tetragonal BaSr2CaO4 in P4/mmm; PBEsol (remark: doubtful: the cell and its end members may not have kept one structure); enthalpy of mixing ΔH_mix from the Pm-3m end members BaSr3O4 and BaCa3O4 14.17 meV per atom